According to r2SCAN with spin–orbit coupling, ScSeS (C2/m) (remark: The undoped crystal's own electrons and holes change the coefficient by 10 μV/K or more up to 10¹⁹ per cm³ at 600 K and up to 10²⁰ at 900 K, and the second set's often at heavier doping and lower temperature too. Those values hang on the gap, and on giving electrons and holes the same relaxation time. r2SCAN usually makes a gap too narrow. HSE06 gives these bands a gap of 0.89 eV) has a undoped carriers of each sign (300 K) of 2.5e+16 per cm³, a undoped carriers of each sign (600 K) of 2.8e+18 per cm³ and a undoped carriers of each sign (900 K) of 1.9e+19 per cm³. At the r2SCAN with spin–orbit coupling level, SrYAuSe3 (P21/m) (remark: The undoped crystal's own electrons and holes change the coefficient by 10 μV/K or more up to 10¹⁹ per cm³ at 600 K and up to 10¹⁹ at 900 K, and the second set's often at heavier doping and lower temperature too. Those values, of which some even have their sign reversed, hang on the gap, and on giving electrons and holes the same relaxation time. r2SCAN usually makes a gap too narrow. HSE06 gives these bands a gap of 0.91 eV) shows a undoped carriers of each sign (300 K) of 5.9e+15 per cm³, a undoped carriers of each sign (600 K) of 1e+18 per cm³ and a undoped carriers of each sign (900 K) of 7.4e+18 per cm³. According to r2SCAN with spin–orbit coupling, Ga2Te5 (Cmc21) (remark: The undoped crystal's own electrons and holes change the coefficient by 10 μV/K or more up to 10¹⁹ per cm³ at 900 K, and the second set's often at heavier doping and lower temperature too. Those values hang on the gap, and on giving electrons and holes the same relaxation time. r2SCAN usually makes a gap too narrow) has a undoped carriers of each sign (600 K) of 3e+16 per cm³ and a undoped carriers of each sign (900 K) of 1.1e+18 per cm³. According to HSE06 with spin–orbit coupling, ScCuGe (P-62m) has a undoped carriers of each sign (300 K) of 4.8e+20 per cm³, a undoped carriers of each sign (600 K) of 5.2e+20 per cm³ and a undoped carriers of each sign (900 K) of 5.9e+20 per cm³. According to r2SCAN with spin–orbit coupling, Cu2InGaTe2Se2 (C2) (remark: The undoped crystal's own electrons and holes change the coefficient by 10 μV/K or more up to 10¹⁹ per cm³ at 600 K and up to 10¹⁹ at 900 K, and the second set's often at heavier doping and lower temperature too. Those values, of which some even have their sign reversed, hang on the gap, and on giving electrons and holes the same relaxation time. r2SCAN usually makes a gap too narrow. HSE06 gives these bands a gap of 0.84 eV) has a undoped carriers of each sign (300 K) of 1.1e+16 per cm³, a undoped carriers of each sign (600 K) of 5.5e+17 per cm³ and a undoped carriers of each sign (900 K) of 3.1e+18 per cm³. At the r2SCAN with spin–orbit coupling level, CdInSbTe (R3m) (remark: The undoped crystal's own electrons and holes change the coefficient by 10 μV/K or more up to 10¹⁸ per cm³ at 600 K and up to 10¹⁹ at 900 K, and the second set's often at heavier doping and lower temperature too. Those values, of which some even have their sign reversed, hang on the gap, and on giving electrons and holes the same relaxation time. r2SCAN usually makes a gap too narrow. HSE06 gives these bands a gap of 0.55 eV) shows a undoped carriers of each sign (300 K) of 1.9e+15 per cm³, a undoped carriers of each sign (600 K) of 1.6e+17 per cm³ and a undoped carriers of each sign (900 K) of 9.9e+17 per cm³. According to r2SCAN with spin–orbit coupling, CaSn4Te5 (I4/mmm) (remark: The undoped crystal's own electrons and holes change the coefficient by 10 μV/K or more up to 10¹⁹ per cm³ at 600 K and up to 10¹⁹ at 900 K, and the second set's often at heavier doping and lower temperature too. Those values hang on the gap, and on giving electrons and holes the same relaxation time. r2SCAN usually makes a gap too narrow. HSE06 gives these bands a gap of 0.32 eV) has a undoped carriers of each sign (300 K) of 6.9e+16 per cm³, a undoped carriers of each sign (600 K) of 2e+18 per cm³ and a undoped carriers of each sign (900 K) of 1.1e+19 per cm³. According to r2SCAN with spin–orbit coupling, GeS (P4/nmm) (remark: The undoped crystal's own electrons and holes change the coefficient by 10 μV/K or more up to 10¹⁸ per cm³ at 900 K, and the second set's often at heavier doping and lower temperature too. Those values hang on the gap, and on giving electrons and holes the same relaxation time. r2SCAN usually makes a gap too narrow. HSE06 gives these bands a gap of 1.13 eV) has a undoped carriers of each sign (600 K) of 1.6e+16 per cm³ and a undoped carriers of each sign (900 K) of 6.7e+17 per cm³. According to HSE06 with spin–orbit coupling, CdZnTe2 (I-42d) has a undoped carriers of each sign (900 K) of 6.9e+14 per cm³. According to r2SCAN with spin–orbit coupling, NbS4 (C2/c) (remark: The undoped crystal's own electrons and holes change the coefficient by 10 μV/K or more up to 10¹⁸ per cm³ at 900 K, and the second set's often at heavier doping and lower temperature too. Those values hang on the gap, and on giving electrons and holes the same relaxation time. r2SCAN usually makes a gap too narrow) has a undoped carriers of each sign (600 K) of 6.2e+15 per cm³ and a undoped carriers of each sign (900 K) of 4.4e+17 per cm³. According to HSE06 with spin–orbit coupling, BaCaMgP2 (Cmc21) has a undoped carriers of each sign (900 K) of 1e+16 per cm³. At the HSE06 with spin–orbit coupling level, LiAlB14 (Imma) shows a undoped carriers of each sign (900 K) of 6e+14 per cm³.